Mg2Sr2Sb3 (C2/m, #12) by r2SCAN+rVV10 and r2SCAN -> Fröhlich electron-phonon coupling parameter for holes 0.804, E_b (hole polaron) 17 meV, m* (hole polaron) 0.56 m_e, effective longitudinal optical phonon frequency 21 meV
sulvanite-type Cu3VTe4 (P-43m) by r2SCAN+rVV10 and r2SCAN -> Fröhlich electron-phonon coupling parameter for holes 0.138, E_b (hole polaron) 1.9 meV, m* (hole polaron) 0.53 m_e, effective longitudinal optical phonon frequency 14 meV